Simulation summary

* α-Sn2Co3, neutral tin vacancy (V_Sn), 4c site (0.39, 0.25, 0.65), under Sn-rich conditions: r²SCAN (remark: ends as Co on Sn's site beside a vacancy of Co) unrelaxed formation energy E_f 2.47 eV
* Cu3Au-type SnNi3, neutral nickel vacancy (V_Ni), in the nickel-rich limit: r²SCAN unrelaxed formation energy E_f 1.09 eV, net magnetic moment change Δμ 0.0 μ_B
* BaGe2O5 (Cmce), neutral barium vacancy (V_Ba), in the barium-rich limit: r²SCAN unrelaxed formation energy E_f 10.85 eV
* Co3Ge2 (R-3m), neutral germanium vacancy (V_Ge), 6c site (0, 0, 0.33), under Ge-rich conditions: r²SCAN unrelaxed formation energy E_f 2.37 eV